- Li2BaTe2 (P-3m1, No. 164): DFT (r2SCAN) net magnetic moment 0.00 μB per atom